First-principles data

We ran r²SCAN+U on a random alloy of Ni0.5Fe0.5WO4 in P2/c and found that its mean separation between nearest-neighbor nickel and oxygen atoms is 2.08 Å and its mean separation between nearest-neighbor iron and oxygen atoms is 2.12 Å.